DFT results

hexagonal close-packed metallic lead, initial space group C2/m
functional: WC
remark: doubtful: it includes the strain energy of another functional's geometry
energy relative to the fcc structure: 6.18 meV/atom